First-principles data

- hexagonal Nb₃Se₄ (10-10) on a SiO₂ (001) (I-42d) substrate: r²SCAN+rVV10 (remark: this method failed a lab check: work of separation) work of separation 1.44 J m-2
- V₂O₅ in Cc, N_O, Wyck. 4a, frac. coords. 0.33 0.5 0.32, most defect-favoring growth limit: r²SCAN with HSE06 band edges (remark: further charges may be stable) defect formation energy with E_F halfway between the VBM and CBM 3.46 eV
- LiTiIrSi in F-43m, neutral Si vacancy, 64-atom cell, from the pure elements: optB88-vdW (remark: doubtful: it includes the strain energy of another functional's geometry) ΔE_f 4.3 eV
- SrIn2O4 in Fd-3m, bands: hse06, direction: fastest, kelvin: 300, field: 300, length: 50: ensemble Monte Carlo (on r²SCAN's valleys corrected by HSE06) electron v_d (300 kV/cm) 2.07 10⁷ cm/s, average energy per electron in an electric field of 300 kV/cm 0.343 eV, average electron transit velocity for the first 50 nm traveled in a 300 kV/cm field 1.87 10⁷ cm/s, electron mobility parallel to the electric field (Monte Carlo) 220 cm2/V·s
- α-Al₂O₃ in R-3c, C_O–Si_Al: HSE (remark: the host may rearrange around C_O–Si_Al(+7); C_O–Si_Al(+7) may not be converged; C_O(+6) may not be converged) pairing energy (E_F at the VBM, energy cost of separating the pair) -2.02 eV
- Ga₁₂ZnAg₃ in P4/mmm: r²SCAN reflectivity for light of wavelength 450 nm 88 %, reflectivity for light of wavelength 550 nm 88 %, reflectivity for light of wavelength 633 nm 88 %, reflectivity for light of wavelength 650 nm 88 %
- MgAgCsS₂ in Cmme: r²SCAN+rVV10 shifted to the HSE06 gap static refractive index n(0) 2.09, electronic contribution to the dielectric constant 4.38, refractive index at 589 nm 2.18, double refraction at long wavelengths 0.060, birefringence at 589 nm 0.071, Abbe value 17
- NiPt₂Fe in P4/mmm, +1% equibiaxial strain in (001), other strain components zero: r²SCAN min. optical phonon freq. at Γ (imag. as negative) 98.16 1/cm